First-principles data

Within DFT-LDA, orthorhombic In3Al5Cu2Ag2 (#42) (remark: doubtful: it includes the strain energy of another functional's geometry) is found to have an energy of mixing from AgCuIn4 and AgCuAl4 in the P4/mmm structure of 46.06 meV/atom.